compound  space group  functional  remark  result
BCr2InS6  P21/m  r2SCAN+rVV10  -  largest atomic moment 2.74 μB; magnetisation 0.00 T; lead of parallel spins over the best other order -3 meV per magnetic atom
O3Ti2  C2/c  r2SCAN+U+rVV10  the magnetic order is undecided  largest atomic moment 0.61 μB; magnetisation 0.00 T; lead of parallel spins over the best other order -1 meV per magnetic atom
Co2O7V2  P21/c  r2SCAN+U  -  largest atomic moment 2.59 μB; magnetisation 0.00 T; lead of parallel spins over the best other order -3 meV per magnetic atom
Gd3O6Sc  Ia-3  DFT-r2SCAN  -  largest atomic moment 6.85 μB; magnetisation 0.00 T; lead of parallel spins over the best other order -5 meV per magnetic atom
F5IrLi  C2/c  DFT-r2SCAN  -  largest atomic moment 0.50 μB; magnetisation 0.00 T; lead of parallel spins over the best other order -1 meV per magnetic atom
IrLiO4  P21/c  DFT-r2SCAN  -  largest atomic moment 0.29 μB; magnetisation 0.00 T; size of the spin polarisation at Fermi level 0.00 %; lead of parallel spins over the best other order -10 meV per magnetic atom
Zr5MnSi3  P-62m  DFT-r2SCAN  -  largest atomic moment 3.54 μB; magnetisation 0.00 T; size of the spin polarisation at Fermi level 0.00 %; lead of parallel spins over the best other order -40 meV per magnetic atom
CoMoTi4  Cmmm  DFT-r2SCAN  -  largest atomic moment 1.26 μB; magnetisation 0.40 T; size of the spin polarisation at Fermi level 10 %; lead of parallel spins over the best other order 34 meV per magnetic atom